crystal & space group & method & remark & result \\
\hline
VSn2Se6 & No. 164 & vdW-DF-C09 & another spin order may be lower & magnetic moment 1.18 μB/formula unit \\
Sr2CaRuO6 & No. 225 & OFR2 & not the ground state & magnetic moment 2.00 μB per formula unit \\
Ag2CdSiTe4 & No. 121 & hybrid DFT (HSE06) & - & total magnetic moment 0.00 μB per formula unit \\
CsNb30C17O6 & No. 12 & DFT (r2SCAN) & - & total spin moment 0.00 μB/formula unit \\
CuCoP2O7 & No. 5 & DFT-PBEsol & another spin order may be lower & total magnetic moment 4.00 μB/formula unit \\
EuRhGaAl3 & No. 51 & PBE+U & - & net moment 0.00 μB/formula unit \\
Ni2CrV3(PO4)6 & P1 & r2SCAN+U & - & total magnetic moment 11.00 μB/formula unit \\
NbV3Se6Te2 & No. 156 & rev-vdW-DF2 & another spin order may be lower & magnetic moment per formula unit 2.55 μB \\